Computed values

## LaPt₂Si(001) surface (space group Cmcm, no. 63)
r2SCAN results
workfunction: 3.5 eV

## NiVO₄(110) surface (space group C2/c, no. 15), 13.6 Å film
HSE06 results
remark: doubtful: the run may have ended in a false, metastable or unconverged electronic or spin state
workfunction: 8.3 eV